First-principles data

Crystal, Symmetry, Theory, Remark, Result
cubic cadmium(II) fluoride, -, vdW-DF3-opt2, -, unit cell volume (12 atoms) 158.5 Å³
rhombohedral TaLaMg2O6, R-3, DFT (r2SCAN), -, unit cell volume (hexagonal axes) 385.2 Å³; number of formula units Z 3
orthorhombic SnCd2PbS4, Pmmm, DFT (PBEsol), -, unit cell volume 177.1 Å³; number of formula units Z 1; volume per atom 22.14 Å³
cubic Ti7CeN8, Fm-3m, DFT (r2SCAN), -, unit cell volume 658.6 Å³; number of atoms in the cell 64
cubic perovskite potassium manganese trifluoride, Pm-3m, DFT (PBEsol), not the ground state, unit cell volume (5 atoms) 74.02 Å³; volume per atom 14.80 Å³
wurtzite cadmium sulphide, -, MACE-MPA-0 (machine-learned potential), -, unit cell volume (4 atoms) 105.3 Å³
Cu2TlGaSe4, I-42m, DFT-LDA, -, unit cell volume 365.0 Å³; number of atoms in the cell 16
monoclinic Mg2Sb2O7, C2/m, HSEsol, -, unit cell volume 294.4 Å³; number of formula units Z 2; volume per atom 13.38 Å³
tetragonal In2ZnLaCd, I4mm, r2SCAN+rVV10, -, unit cell volume (10 atoms) 239.9 Å³
Sc3Zr, P4/mmm, DFT-LDA, -, unit cell volume (4 atoms) 88.29 Å³
orthorhombic Ni4PtFe3, Cmmm, r2SCAN+rVV10, -, unit cell volume 185.7 Å³; number of formula units Z 2
monoclinic Sn5CdS6, Pm, rVV10, -, unit cell volume (12 atoms) 301.3 Å³
tetragonal yttrium dicarbide, -, DFT-LDA, -, unit cell volume (6 atoms) 78.21 Å³
NaPS2, C2/c, PET-MAD-S 1.6 (machine-learned potential), -, unit cell volume (Z = 4) 349.4 Å³
B2 ruthenium aluminide, Pm-3m, PET-MAD-S 1.6 (machine-learned potential), -, unit cell volume (2 atoms) 26.48 Å³
trigonal TiSnSe4, P-3m1, r2SCAN+D3(BJ), -, unit cell volume 145.3 Å³; number of formula units Z 1; volume per atom 24.21 Å³